DFT results

crystal  space group  functional  remark  result  lab value
amorphous Si0.69Y0.31O0.74N0.74  -  r2SCAN+rVV10  a learned potential made the glass  vibrational entropy at 300 K 1.76 k_B per atom; ZPVE 94.7 meV per atom  -
SrPdAgAs2  P4/nmm  r2SCAN  -  energy above hull (E_hull) 5 meV per atom; atomisation energy per atom 3.62 eV atom⁻¹; density of states at the Fermi energy 0.28 per eV per atom; bare linear specific-heat coefficient γb 3.30 mJ/(mol K²); ρ_calc 7.13 g/cm^3  -
CaLaRh4Sn2  P-6m2  r2SCAN  -  energy above hull (E_hull) 71 meV per atom; atomisation energy per atom 4.93 eV atom⁻¹; density of states at the Fermi energy 0.57 per eV per atom; bare linear specific-heat coefficient γb 10.80 mJ/(mol K²); ρ_calc 8.37 g/cm^3; E_form (SOC) -0.643 eV atom⁻¹  -
ZrSc2Al9  P-3m1  PET-OMAD-S (machine-learned potential)  -  average linear CTE at 300 K 14.74 ppm/K; Grüneisen parameter at 300 K 1.757; Cp(300 K) 274.9 J/(mol K); entropy at 298.15 K 293.8 J/(mol K)  -
Sc5MgAg3  P63/mcm  r2SCAN  -  energy above hull (E_hull) 63 meV per atom; atomisation energy per atom 3.52 eV atom⁻¹; density of states at the Fermi energy 1.18 per eV per atom; bare linear specific-heat coefficient γb 25.02 mJ/(mol K²); ρ_calc 4.98 g/cm^3  -
VWPt2  Cmmm  PBEsol+DMFT  -  Sommerfeld coefficient γ 9.780 mJ/(mol K²)  -
Sc4GeSe3  Cmmm  r2SCAN  -  energy above hull (E_hull) 1 meV per atom; atomisation energy per atom 5.11 eV atom⁻¹; density of states at the Fermi energy 0.40 per eV per atom; bare linear specific-heat coefficient γb 7.60 mJ/(mol K²); ρ_calc 4.92 g/cm^3  -
Ba2Pt6GaP  R-3m  r2SCAN  -  energy above hull (E_hull) 19 meV per atom; atomisation energy per atom 5.30 eV atom⁻¹; density of states at the Fermi energy 0.39 per eV per atom; bare linear specific-heat coefficient γb 9.2 mJ/(mol K²); ρ_calc 12.17 g/cm^3; E_form (SOC) -0.816 eV atom⁻¹  -
Ti6TaAl5  Cmmm  r2SCAN  -  energy above hull (E_hull) 47 meV per atom; atomisation energy per atom 4.85 eV atom⁻¹; density of states at the Fermi energy 0.79 per eV per atom; bare linear specific-heat coefficient γb 22.3 mJ/(mol K²); ρ_calc 5.13 g/cm^3; E_form (SOC) -0.348 eV atom⁻¹  -
amorphous Si0.69N0.16H0.15 (ρ = 2.211 g/cm³)  -  r2SCAN+rVV10  a learned potential made the glass  vibrational entropy at 300 K 1.92 k_B per atom; ZPVE 94.8 meV per atom  -
Zr6InBi  Amm2  r2SCAN  -  energy above hull (E_hull) 39 meV per atom; atomisation energy per atom 5.12 eV atom⁻¹; density of states at the Fermi energy 0.68 per eV per atom; bare linear specific-heat coefficient γb 12.88 mJ/(mol K²); ρ_calc 7.93 g/cm^3; E_form (SOC) -0.257 eV atom⁻¹  -
Ba6RhAgAu  P-31c  r2SCAN  -  energy above hull (E_hull) 17 meV per atom; atomisation energy per atom 3.00 eV atom⁻¹; density of states at the Fermi energy 0.62 per eV per atom; bare linear specific-heat coefficient γb 13.05 mJ/(mol K²); ρ_calc 4.83 g/cm^3; E_form (SOC) -0.331 eV atom⁻¹  -
vanadium digermanide (VGe2)  I4/mmm  r2SCAN  -  min. optical phonon freq. at Γ (imag. as negative) 166.4 cm^-1; average linear CTE at 300 K 11.47 ppm/K; linear thermal expansion coefficient perpendicular to the c axis at 300 K 10.95 ppm/K; linear expansion coefficient α∥c at 300 K 12.50 ppm/K; Grüneisen parameter at 300 K 1.861; Cp(300 K) 71.67 J/(mol K)  -
T′-La-438 (La4Ni3O8)  -  r2SCAN+U  -  molar heat capacity at constant volume at 50 K 63 J/(mol K); molar heat capacity at constant volume at 100 K 160 J/(mol K); molar heat capacity at constant volume at 200 K 273 J/(mol K); molar heat capacity at constant volume at 298 K 320 J/(mol K); molar heat capacity at constant volume at 600 K 358 J/(mol K); molar heat capacity at constant volume at 1000 K 369 J/(mol K)  -
La2In8Al  P4/mmm  r2SCAN  -  energy above hull (E_hull) 32 meV per atom; atomisation energy per atom 3.19 eV atom⁻¹; density of states at the Fermi energy 0.42 per eV per atom; bare linear specific-heat coefficient γb 10.9 mJ/(mol K²); ρ_calc 6.95 g/cm^3  -
AlVMoO7  Pnma  r2SCAN  -  vibrational contribution to the entropy at 50 K 12 J/(mol K); vibrational contribution to the entropy at 100 K 43 J/(mol K); vibrational contribution to the entropy at 200 K 113 J/(mol K); vibrational contribution to the entropy at 298 K 175 J/(mol K); vibrational contribution to the entropy at 600 K 315 J/(mol K); vibrational contribution to the entropy at 1000 K 433 J/(mol K)  -
CrCo3  Pmmm  PBEsol+DMFT  -  Sommerfeld coefficient γ 29.056 mJ/(mol K²)  -
Rh4Pt2Sn2B  I4/mmm  r2SCAN  -  energy above hull (E_hull) 0.0 meV per atom; atomisation energy per atom 5.53 eV atom⁻¹; density of states at the Fermi energy 0.60 per eV per atom; bare linear specific-heat coefficient γb 12.69 mJ/(mol K²); ρ_calc 13.18 g/cm^3; E_form (SOC) -0.419 eV atom⁻¹  -
Cs2MnSe2  Ibam  r2SCAN+rVV10  -  molar heat capacity at constant volume at 50 K 71.0 J/(mol K); molar heat capacity at constant volume at 100 K 102.0 J/(mol K); molar heat capacity at constant volume at 200 K 117.5 J/(mol K); molar heat capacity at constant volume at 298 K 121.5 J/(mol K); molar heat capacity at constant volume at 600 K 124.0 J/(mol K); molar heat capacity at constant volume at 1000 K 124.5 J/(mol K)  -
Zr5Pt3  P63/mcm  a learned potential, harmonic, at constant volume, without any electrons' part, on a structure that the potential relaxed and DFT didn't  -  harmonic heat capacity at 298 K by a learned potential 192.0 J/(mol K)  -
TiV2Se4  C2/m  r2SCAN  -  molar heat capacity at constant volume at 50 K 43.4 J/(mol K); molar heat capacity at constant volume at 100 K 107.8 J/(mol K); molar heat capacity at constant volume at 200 K 152.6 J/(mol K); molar heat capacity at constant volume at 298 K 163.8 J/(mol K); molar heat capacity at constant volume at 600 K 172.2 J/(mol K); molar heat capacity at constant volume at 1000 K 173.6 J/(mol K)  -
Sc2TaC2  C2/c  r2SCAN  -  energy above hull (E_hull) 0.0 meV per atom; atomisation energy per atom 6.97 eV atom⁻¹; density of states at the Fermi energy 0.32 per eV per atom; bare linear specific-heat coefficient γb 3.80 mJ/(mol K²); ρ_calc 6.73 g/cm^3; E_form (SOC) -0.723 eV atom⁻¹  -
Li3Ni2H7  I4/mmm  r2SCAN  -  energy above hull (E_hull) 0.0 meV per atom; atomisation energy per atom 2.85 eV atom⁻¹; density of states at the Fermi energy 0.04 per eV per atom; bare linear specific-heat coefficient γb 1.0 mJ/(mol K²); ρ_calc 2.82 g/cm^3  -
Ta2N  P-31m  r2SCAN, harmonic, at constant volume  -  constant-volume heat capacity at 298 K (r2SCAN, harmonic approximation) 60.9 J/(mol K)  Ta2N (phase not stated): heat capacity = 16.202 cal/(mol K) (298 K)